Simulation summary

Formula  Symmetry  Method  Result
orthorhombic Hg2CdTeSe2  Cmc2_1  r2SCAN+rVV10  volume of the conventional unit cell (24 atoms) 736.8 Å³
Cd2Os2O7  Fd-3m  SevenNet-l3i5 (machine-learned potential)  volume of the conventional unit cell 1096 Å³; number of atoms in the cell 88; volume per atom 12.45 Å³
RuO2  P42/mnm  PBEsol  volume of the conventional unit cell (Z = 2) 61.71 Å³
cubic MgTaF6  Fm-3m  r2SCAN+rVV10  volume of the conventional unit cell (Z = 4) 489.4 Å³
monoclinic Ca2AgO3  C2/m  SevenNet-l3i5 (machine-learned potential)  volume of the conventional unit cell 168.6 Å³; number of formula units Z 2
tetragonal Co3NiCu3  I4mm  PBEsol  volume of the conventional unit cell 151.1 Å³; number of formula units Z 2; volume per atom 10.79 Å³
orthorhombic LiMoO3  Imm2  PBEsol  volume of the conventional unit cell (40 atoms) 413.6 Å³; volume per atom 10.34 Å³
monoclinic Ca2YSe3  C2/m  N12  volume of the conventional unit cell (12 atoms) 290.5 Å³